Calculated properties

tetragonal ordered NbMo₂.₅W₀.₅ (I4/mmm, tetragonal) was studied in PET-MAD-S 1.6 (machine-learned potential), where its cell volume equals 259.7 Å³, its number of atoms in the cell equals 16 and its volume per atom equals 16.23 Å³.